{"formula": "CaZrNP", "sg": "R3m", "xc": "DFT-PBE", "conventional cell volume (hexagonal axes) [Å³]": 203.6, "number of atoms in the cell": 12, "volume per atom [Å³]": 16.97}
{"formula": "MgTiRhGa", "sg": "F-43m", "xc": "PET-OMat-S+D3(BJ) (machine-learned potential)", "conventional cell volume (16 atoms) [Å³]": 233.8, "volume per atom [Å³]": 14.61}
{"formula": "tetragonal AgHRaS", "sg": "P4/nmm", "xc": "hybrid DFT (HSE06)", "conventional cell volume (8 atoms) [Å³]": 179.1, "volume per atom [Å³]": 22.39}
{"formula": "monoclinic BF₅Ni", "sg": "C2/c", "xc": "r²SCAN+U", "conventional cell volume (28 atoms) [Å³]": 324.0, "volume per atom [Å³]": 11.57}
{"formula": "hexagonal CuS", "sg": "P6₃mc", "xc": "DFT (r2SCAN)", "conventional cell volume [Å³]": 68.86, "number of atoms in the cell": 4, "volume per atom [Å³]": 17.21}
{"formula": "tetragonal AuCu₂Li", "sg": "I4̄m2", "xc": "optB88-vdW", "conventional cell volume (Z = 2) [Å³]": 108.9}
{"formula": "cubic AlHfIrMg", "sg": "F4̄3m", "xc": "TM", "conventional cell volume (16 atoms) [Å³]": 257.1}
{"formula": "orthorhombic CoGeRu₃Si₂Zr₂", "sg": "Amm2", "xc": "BEEF-vdW", "conventional cell volume (Z = 2) [Å³]": 275.2}
{"formula": "Li2HgAl", "sg": "F-43m", "xc": "DFT-PBEsol", "conventional cell volume [Å³]": 256.2, "number of formula units Z": 4}
{"formula": "R-phase BiFeO₃", "xc": "r²SCAN+rVV10", "conventional cell volume (hexagonal axes, Z = 6) [Å³]": 367.5}
{"formula": "orthorhombic Cs₂S₅U₂", "sg": "Cmce", "xc": "r²SCAN+rVV10", "conventional cell volume [Å³]": 988.2, "number of atoms in the cell": 36}
{"formula": "ScSeCl", "sg": "Pmmn", "xc": "rev-vdW-DF2", "conventional cell volume (Z = 2) [Å³]": 148.0}
{"formula": "Pd3Sn2Sb2", "sg": "Cm", "xc": "PET-OMat-S (machine-learned potential)", "conventional cell volume (14 atoms) [Å³]": 301.4}
{"formula": "rhombohedral MoO₈PbTl₂W", "sg": "R3m", "xc": "DFT-PBEsol", "conventional cell volume (hexagonal axes, 39 atoms) [Å³]": 677.0}
{"formula": "triclinic Ag₂₃As₇CCdS₃₂", "sg": "P1", "xc": "r²SCANh", "conventional cell volume [Å³]": 1416, "number of formula units Z": 1}
{"formula": "hexagonal As₂CaO₆", "sg": "P6₃/mcm", "xc": "DFT (r2SCAN)", "conventional cell volume (18 atoms) [Å³]": 207.9}
{"formula": "CsB2F7", "sg": "P21212", "xc": "DFT-PBE", "conventional cell volume (20 atoms) [Å³]": 369.2}
{"formula": "tetragonal O₄SiTi", "sg": "I4̄", "xc": "mBEEF", "conventional cell volume [Å³]": 241.9, "number of atoms in the cell": 12, "volume per atom [Å³]": 20.16}
{"formula": "LaOsSi3", "sg": "I4mm", "xc": "DFT-PBEsol", "conventional cell volume [Å³]": 179.5, "number of atoms in the cell": 10, "volume per atom [Å³]": 17.95}
{"formula": "orthorhombic Ge₄Ir₂LaY", "sg": "Immm", "xc": "DFT (r2SCAN)", "conventional cell volume [Å³]": 629.4, "number of atoms in the cell": 32, "volume per atom [Å³]": 19.67}
{"formula": "orthorhombic OSrTeZn", "sg": "Cmcm", "xc": "DFT-PBEsol", "conventional cell volume [Å³]": 381.8, "number of formula units Z": 4}
{"formula": "Ca2ZrTiO6", "sg": "P4/mmm", "xc": "AM05", "remark": "doubtful", "conventional cell volume [Å³]": 126.1, "number of formula units Z": 1, "volume per atom [Å³]": 12.61}
{"formula": "ScCuH2F2", "sg": "R3m", "xc": "rev-vdW-DF2", "conventional cell volume (hexagonal axes, 18 atoms) [Å³]": 221.0}
{"formula": "trigonal Ba₂Ga₆Ir", "sg": "P3̄m1", "xc": "DFT (r2SCAN)", "conventional cell volume [Å³]": 214.7, "number of formula units Z": 1}